Calculated properties

r²SCAN predicts that Ti$_{2}$O$_{3}$(OH)$_{2}$·2H$_{2}$O (space group No. 31) has a unit-cell volume of 266.4 Å³, a number of atoms in the cell of 30 and a volume per atom of 8.880 Å³.

r²SCAN predicts that B$_{2}$O$_{3}$ (boric oxide) (space group No. 7) has a unit-cell volume of 943.6 Å³, a number of formula units Z of 14 and a volume per atom of 13.48 Å³.

r²SCAN predicts that Hf2Sb (space group I4/mmm) has a unit-cell volume of 524.9 Å³, a number of atoms in the cell of 24 and a volume per atom of 21.87 Å³.

r²SCAN gives ScMgZn$_{17}$ (space group No. 160) a unit-cell volume (hexagonal axes, Z = 3) of 858.4 Å³.